crystal & space group & method & remark & result \\
\hline
TiHfO$_{4}$ & I$\bar{4}$m2, No. 119 & PET-MAD-S 1.6 (machine-learned potential) & - & cell volume 152.5 Å³; number of atoms in the cell 12; volume per atom 12.71 Å³ \\
Cu$_{2}$Ta$_{3}$C$_{2}$ & R$\bar{3}$m, No. 166 & r2SCAN & - & cell volume V (hexagonal axes, 21 atoms) 270.3 Å³ \\
PbCuAsO$_{4}$ & P$\bar{1}$, No. 2 & r2SCAN & - & conventional cell volume (Z = 2) 214.7 Å³ \\
GaRuO4 & P2/c & r2SCAN & - & volume of the unit cell 122.0 Å³; number of formula units Z 2; volume per atom 10.17 Å³ \\
InAl3P4 & Pmm2 & LDA & - & unit cell volume 168.8 Å³; number of formula units Z 1; volume per atom 21.10 Å³ \\
zincblende MgTe & - & PBEsol+D3(BJ) & - & volume of the unit cell 262.2 Å³; number of atoms in the cell 8; volume per atom 32.78 Å³ \\
Zr$_{3}$C$_{2}$Bi & P6$_{3}$/mmc, No. 194 & r2SCAN & - & unit cell volume (12 atoms) 202.1 Å³; volume per atom 16.84 Å³ \\
AlB2-type TiB$_{2}$ & - & PBEsol & - & cell volume V (3 atoms) 25.15 Å³ \\
Yb2CdS4 & Fd-3m & BEEF-vdW & - & cell volume V (Z = 8) 1454 Å³ \\
Cu$_{10}$PtCo & C2/m, No. 12 & EAM (force field) & - & cell volume (24 atoms) 279.3 Å³ \\
GaTeCl & Pnnm, No. 58 & r²SCAN+D3(BJ) & - & unit cell volume 346.4 Å³; number of formula units Z 4 \\
In$_{2}$Co$_{2}$Ir$_{2}$ZrHf & P$\bar{4}$m2, No. 115 & HSE06 & - & unit-cell volume 132.7 Å³; number of formula units Z 1 \\
BaY2BeO5 & I4/mcm & r2SCAN & - & cell volume (Z = 4) 445.7 Å³ \\
Rb2MnFeC6N6 & Fm-3m & r2SCAN & - & volume of the unit cell (Z = 4) 1144 Å³ \\
SnGaPdBa & R3m, No. 160 & r2SCAN & - & unit cell volume (hexagonal axes) 322.9 Å³; number of formula units Z 3; volume per atom 26.91 Å³ \\
SO3 & P21/c & SevenNet-l3i5+D3(BJ) (machine-learned potential) & - & cell volume V 218.4 Å³; number of formula units Z 4; volume per atom 13.65 Å³ \\
Al$_{2}$GaAsSb$_{2}$ & P3m1, No. 156 & PET-OMat-S+D3(BJ) (machine-learned potential) & - & cell volume 322.0 Å³; number of formula units Z 2; volume per atom 26.84 Å³ \\
AlB$_{5}$P$_{5}$As & Pm, No. 6 & PET-OMat-S (machine-learned potential) & - & conventional cell volume 161.3 Å³; number of formula units Z 1 \\
Pd$_{5}$Fe & Cmmm, No. 65 & PET-OMat-S (machine-learned potential) & - & unit cell volume 178.4 Å³; number of atoms in the cell 12; volume per atom 14.87 Å³ \\
rhombohedral perovskite AlLaO$_{3}$ & - & SCAN & - & conventional cell volume (hexagonal axes) 325.2 Å³; number of atoms in the cell 30 \\
BiGaInI & P6$_{3}$mc, No. 186 & MACE-MPA-0 (machine-learned potential) & - & volume of the conventional unit cell 308.1 Å³; number of atoms in the cell 8 \\
CO$_{2}$ & P4$_{2}$/mnm, No. 136 & r²SCAN+D3(BJ) & - & unit cell volume 81.20 Å³; number of atoms in the cell 6 \\
HfZrC$_{2}$ & P$\bar{6}$m2, No. 187 & PET-OMat-S (machine-learned potential) & - & unit cell volume 51.28 Å³; number of formula units Z 1 \\
BeTe$_{3}$ & P$\bar{4}$2$_{1}$m, No. 113 & PET-OMat-S (machine-learned potential) & doubtful: it relaxed to a cell whose proportions differ from the given one's by over 8% & cell volume (8 atoms) 250.4 Å³ \\
Bi$_{2}$SrO$_{4}$ & C2/m, No. 12 & r²SCAN+D3(BJ)-ATM & - & cell volume 507.7 Å³; number of formula units Z 4 \\
CrO$_{2}$H & Pnma, No. 62 & r²SCAN+U & - & conventional cell volume (16 atoms) 130.7 Å³; volume per atom 8.170 Å³ \\
Cd$_{2}$AgTlS$_{4}$ & Pc, No. 7 & r²SCAN+rVV10 & - & volume of the conventional unit cell (16 atoms) 402.6 Å³ \\
AuCuDy$_{2}$ & Fm$\bar{3}$m, No. 225 & HSE06 & - & cell volume (Z = 4) 357.7 Å³ \\
Pd$_{2}$LaSrAs$_{2}$ & P$\bar{3}$m1, No. 164 & PBEsol & - & unit cell volume (6 atoms) 134.4 Å³ \\
Sn$_{3}$Ag$_{2}$SiAs$_{6}$ & P1, No. 1 & PBEsol & - & conventional cell volume (12 atoms) 310.5 Å³ \\
HfSiO4 & I41/amd & WC & - & volume of the unit cell (Z = 4) 257.1 Å³ \\
MgPd4Ag4 & I4/mmm & PBEsol & - & unit cell volume (18 atoms) 280.5 Å³ \\